crystal	space group	method	unit cell volume [Å³]	number of formula units Z	volume per atom [Å³]
In<sub>2</sub>PAs	Pmm2	PET-OMAD-S (machine-learned potential)	321.4	3	26.79
rock-salt silver monochloride	Fm-3m	PBE+D3(BJ)	169.1	4	21.14